Q: What does r2SCAN with HSE06 band edges give for a P_i center in SrSi7P10 (No. 1) (remark: further charges may be stable)?
A: The transition level above valence band (+3/+1) is 0.73 eV, the transition level below conduction band (+3/+1) is 0.63 eV, the transition level above valence band (+1/0) is 1.34 eV and the transition level below conduction band (+1/0) is 0.02 eV.